Calculations on GaCuAu4As (space group P4/mmm) with PBEsol yield a calculated E_g of 0.00 eV.
With HSE06+SOC, we obtain for electrons in AuAsO3 (space group C2/m) a Seebeck coefficient at 300 K and a carrier concentration of 1e+18 cm⁻³ of -378 μV K⁻¹, a Seebeck coefficient at 300 K and a carrier concentration of 1e+19 cm⁻³ of -190 μV K⁻¹ and a Seebeck coefficient at 300 K and a carrier concentration of 1e+20 cm⁻³ of -57 μV K⁻¹.
Calculations on Au8In2Sb (space group C2/m) with r2SCAN yield a CIELAB lightness of 88, an a* coordinate in CIELAB color space of -1, a color parameter b* of 3 and a CIELAB chroma C* of 3.
Calculations on Au2CaBa (space group P63/mmc) with r2SCAN yield an average Bader volume of Ba of 30.8 Å^3, an average Bader volume of Ca of 17.2 Å^3 and an average Bader volume of Au of 36.3 Å^3.
With r2SCAN+rVV10, we obtain for amorphous Sb59Te23Se18 (remark: a learned potential made the glass) a mass per unit volume of 5.86 g/cc.
Calculations on Pd4Sr2Ge3Sb (space group P-4m2) with r2SCAN yield a partial DOS of Sr 4d states at E_F per eV and Sr atom of 0.37, a partial DOS of Pd 4d states at E_F per eV and Pd atom of 0.28, a partial DOS of Ge 4s states at E_F per eV and Ge atom of 0.063, a partial DOS of Ge 4p states at E_F per eV and Ge atom of 0.56, a partial DOS of Sb 5s states at E_F per eV and Sb atom of 0.043 and a partial DOS of Sb 5p states at E_F per eV and Sb atom of 0.39.
Calculations on InZnPdRh (space group F-43m) with r2SCAN yield a CIELAB lightness of 77, an a* coordinate in CIELAB color space of 2, a color parameter b* of 11 and a CIELAB chroma C* of 11.
With r2SCAN with HSE06 band edges, we obtain for the interface between Mg2Cu and SiGe (001) (remark: this method failed its lab check) an n-type Schottky barrier of 0.61 eV and a p-type Schottky barrier of 0.42 eV.
With HSE06, we obtain for CsMn(HSO4)(SO4)·2H2O (space group P1) a calculated E_g of 5.63 eV.
With r2SCAN, we obtain for Sb(As) (next to 2 Si) in Ba3Si2As4 (space group C2/c) (1 in 16) an energy of substitution of 0.62 eV.
With r2SCAN+rVV10, we obtain for V2ZrTe6 (space group C2/m) a G of 17.2 GPa, an elastic modulus (E) of 43.6 GPa, a Poisson's ratio ν of 0.27, a theoretical density of 6.42 g/cc, a K of 30.2 GPa and a universal anisotropy factor A_U of 0.97.
Calculations on Zn6PdIr (space group Pmm2) with r2SCAN yield an ω_p of 5.64 eV, an rms band velocity at the Fermi level of 7.49 ×10⁵ m/s, a ρ·λ of 12.3 ×10⁻¹⁶ Ω m², a ħω_p,min of 3.89 eV, an ω_p,max of 7.27 eV and a resistivity scaling figure of merit ρλ for the best axis of 7.59 ×10⁻¹⁶ Ω m².